Calculated properties

Crystal & Symmetry & Method & Result \\
\hline
InClF₂ & P4₂/mnm & r²SCAN+rVV10 & volume of the conventional unit cell 276.0 Å³; number of atoms in the cell 16 \\
Pt$_{3}$Ni$_{2}$CuAl$_{6}$ & Cmmm & DFT (PBEsol) & volume of the unit cell 319.9 Å³; number of formula units Z 2; volume per atom 13.33 Å³ \\
TiTaSnS6 & Cm & rVV10 & unit cell volume 386.0 Å³; number of formula units Z 2 \\
Cs$_{2}$NaLuAs$_{2}$ & Ibam & r²SCAN+rVV10 & unit cell volume (24 atoms) 816.5 Å³ \\
Ti9O17 & P-1 & PET-OMat-S (machine-learned potential) & volume of the unit cell (Z = 2) 561.5 Å³; volume per atom 10.80 Å³ \\
Ba2Sb2AsP3 & P1 & DFT (PBEsol) & volume of the unit cell (8 atoms) 216.2 Å³ \\
Cd2SnGeBr8 & P-1 & r²SCAN+rVV10 & unit cell volume (12 atoms) 362.4 Å³; volume per atom 30.20 Å³ \\
TmOBr & R-3m & vdW-DF-cx & unit cell volume (hexagonal axes) 357.8 Å³; number of atoms in the cell 18 \\